First-principles data

We ran r2SCAN+rVV10 and r2SCAN on tetragonal ordered In0.5Al0.5Sb (I-42d) and found that its electron Frohlich coupling is 0.065, its electron polaron binding is 1.7 meV, its electron polaron mass is 0.068 m_e, its hole Frohlich coupling is 0.152, its hole polaron binding is 3.9 meV and its mean longitudinal polar phonon is 26 meV. We ran r²SCAN on PaHSe (P-6m2) and found that its nearest neighbours (Pa–H) is 2.25 Å and its nearest neighbours (Pa–Se) is 3.03 Å. We ran r2SCAN + SOC on HgIr2O6 (C2/m) and found that its orbital moments (spins along b, Ir) is 0.110 μB. When Y2ZnIn (Fm-3m) (+1.5% biaxial strain in the (110) plane, other dimensions held) is calculated with r2SCAN+SOC, the density of states within about 0.2 eV of the Fermi level is 0.651 states/eV per atom, the mean Fermi velocity is 3.788 10⁵ m/s, the energy relative to the unstrained cell is 5.272 meV/atom and the mean in-plane stress, positive in tension is 2.214 GPa. We ran r²SCAN on orthorhombic Mg7Ni2In2 (Immm) and found that its mean Bader charge (Mg) is 1.38 e, its mean Bader charge (Ni) is -3.21 e and its mean Bader charge (In) is -1.63 e. When rhombohedral ScIrS3 (R-3) is calculated with HSE, the calculated least direct gap is 1.77 eV and the calculated band gap with spin-orbit coupling is 1.61 eV. When a fluorine-for-sulfur substitution in sulvanite Cu3VS4 (P-43m) is calculated with r2SCAN with HSE06 band edges, the zero phonon line (electron capture at charge +1) is 1.20 eV, the relaxation energy (electron capture at charge +1) is 0.10 eV, the mean phonon energy (electron capture at charge +1) is 47 meV, the lower bound on the Huang Rhys factor (electron capture at charge +1) is 2.0, the classical barrier to nonradiative capture (electron capture at charge +1) is 3.20 eV and the emission peak if radiative (electron capture at charge +1) is 1.11 eV. When rhombohedral Na2HgMnCl6 (R3) is calculated with PBEsol+SOC, the largest spin moment on one atom is 4.355 μB and the largest orbital moment on one atom, in size is 0.002 μB. We ran r²SCAN on monoclinic Rh4SiAs3 (Pm) and found that its resistivity times mean free path along worst axis is 41.6 ×10⁻¹⁶ Ω m². We ran r2SCAN+U on a random alloy of Ni0.083Ca0.917Nb2O6 (Pbcn) and found that its mean nearest neighbour distances (Ni–O) is 2.16 Å and its mean nearest neighbour distances (Ca–O) is 2.36 Å. When D1a WNi4 is calculated with r²SCAN, the net magnetic moment is 0.00 μB/atom. We ran HSE on the complex formed by a silicon-for-gallium substitution and a tellurium-for-arsenic substitution in zinc-blende GaAs (F-43m) and found that its transition level above valence band (+2/0) is 1.12 eV and its transition level below conduction band (+2/0) is 0.23 eV.